[r²SCAN with HSE06 band edges] Li₃Zn₂SbO₆ (space group C2/m, no. 12), Va_Sb center, optimal growth conditions for forming the defect: E_form at the VBM (q = -1) = 8.24 eV, E_form at the VBM (q = -4) = 14.40 eV, E_form at the VBM (q = -5) = 17.14 eV